Task: estimate the r2SCAN+U+rVV10 result for K2InTiCl6 [#2].
Answer: energy above the hull (EAH) 39 meV atom⁻¹ and D_calc 2.65 g/cm3

Task: estimate the HSE result for WRuGe2 [#225] (remark: doubtful: it includes the strain energy of another functional's geometry).
Answer: E_f 0.22 eV atom⁻¹

Task: estimate the r²SCAN result for Ba2Sr [#164].
Answer: elastic modulus c11 20.0 GPa, elastic modulus c12 5.1 GPa, elastic modulus c13 2.2 GPa, elastic modulus c33 24.0 GPa, elastic modulus c44 5.2 GPa and elastic modulus c14 -2.8 GPa

Task: estimate the r2SCAN+U result for CrTiWO6 [#102] (evaluated at temperature T = 600 K).
Answer: median MFP of heat-carrying phonons 25 nm, thermal-conductivity-weighted median phonon group velocity 3.5 km s⁻¹ and median phonon scattering time for heat-carrying modes 6.4 ps

Task: estimate the PBE+U result for GdFe6Ge6 [#63].
Answer: calculated k-mesh bandgap (can be wider than the actual bandgap, values under 0.1 eV given as 0) 0.00 eV

Task: estimate the r2SCAN+U+rVV10 result for FePdBr4 [#82].
Answer: maximum local spin magnetic moment μ_spin within a sphere 3.56 Bohr magnetons

Task: estimate the GGA-PBEsol result for β-Bi2Ti4O11 ((001) in-plane biaxial strain of +1%).
Answer: min. optical phonon freq. at Γ (imag. as negative) -36.15 cm-1

Task: estimate the r²SCAN result for Y2Zn2Al [Cmmm].
Answer: mean Bader atomic volume of yttrium 17.1 Å^3, mean Bader atomic volume of zinc 22.2 Å^3 and mean Bader atomic volume of aluminum 28.0 Å^3

Task: estimate the r2SCAN+rVV10 with HSE06 band edges result for substitutional Ca on the La site (Ca_La) in LaPS4 [#142] (Wyckoff site 8a, x = 0, y = 0.25, z = 0.38).
Answer: ZPL of the conduction-band-to-defect transition (initial charge state 0) 2.72 eV, dFC (electron capture, initial charge state 0) 0.77 eV, mean energy of the phonons coupled to electron capture by a center of charge 0 34 meV, lower-bound Huang-Rhys factor for capture of an electron by the defect with charge 0 22.4, classical barrier for nonradiative electron capture in the 0 charge state 1.24 eV and emission peak energy for radiative electron capture in charge state 0 1.95 eV

Q: What does r2SCAN+rVV10 give for Ge3TeSe2 [#156] (evaluated at temperature T = 600 K)?
A: The κ_lat is 1.1 W m⁻¹ K⁻¹, the κ_lat without phonon-isotope scattering is 1.1 W m⁻¹ K⁻¹, the lattice thermal conductivity at a grain size of 100 nm is 1.0 W m⁻¹ K⁻¹, the lattice thermal diffusivity is 0.66 mm²/s, the isochoric volumetric heat capacity is 1.70 MJ/(m³ K) and the heat-capacity-weighted mean anharmonic linewidth relative to frequency (%) is 6.9.

Task: estimate the r²SCAN result for W2RhPt5 [#38].
Answer: EFG Vzz (Rh) 2.79 ×10²¹ V/m²

Q: What does r2SCAN+rVV10 give for Ag3Sb2F18 [#14]?
A: The calculated minimum direct band gap is 0.92 eV and the calculated band gap including spin-orbit coupling is 0.88 eV.

Task: estimate the r²SCAN result for In2BiSbO8 [#71].
Answer: mh* (harmonic average over directions) 1.540 m₀

Q: What does r2SCAN+U give for bastnäsite (Ce(CO3)F)?
A: The incompressibility is 111 GPa.

Q: What does r²SCAN give for LaGdZn2As2O2 [#99]?
A: The net spin moment is 0.00 μB per atom.

Q: What does PBE0 give for a H–F defect pair (H_i–F_O) in zircon (ZrSiO4) (remark: the host may rearrange around F_O(-1))?
A: The complex binding energy (> 0 is attractive) for (F_O–H_i)^{2-} from F_O^{1-} + H_i^{1-} is -0.06 eV.